Task: estimate the PBEsol result for ZrHf2NbN4 (space group P4/mmm, No. 123).
Answer: unit-cell volume 90.29 Å³ and number of atoms in the cell 8

Q: What does r2SCAN give for chalcopyrite AGSe (space group I-42d, No. 122)?
A: The cell volume V is 397.9 Å³ and the number of formula units Z is 4.

Q: What does r²SCAN-L give for Cs2InScS4 (space group P-3m1)?
A: The unit cell volume (Z = 1) is 210.1 Å³.

Task: estimate the PET-OMat-S (machine-learned potential) result for YVO4 (space group I41/amd).
Answer: cell volume (24 atoms) 330.0 Å³

Task: estimate the rev-vdW-DF2 result for NdS3 (space group Cmcm, No. 63).
Answer: volume of the unit cell 326.9 Å³ and number of formula units Z 4

Q: What does PET-OMAD-S (machine-learned potential) give for ordered Hf0.25Zr0.5Ti0.25O2 (space group Cmmm, No. 65)?
A: The unit cell volume is 288.2 Å³ and the number of atoms in the cell is 24.

Q: What does r2SCAN give for potassium tetrafluorogallate (space group I-4m2, No. 119)?
A: The unit cell volume is 187.2 Å³ and the number of formula units Z is 2.

Task: estimate the PBE result for sodium ferrite (space group C2/m, No. 12).
Answer: cell volume V (Z = 2) 86.89 Å³